Simulation summary

Formula, Space group, System, Theory, Electronic specific-heat coefficient γ [mJ/(mol K²)]
Ir4MnTa3, Cmmm, -, PBEsol+DMFT, 33.592
CoSn2, I4/mcm, -3% uniaxial strain along [110], PBEsol+DMFT, 5.058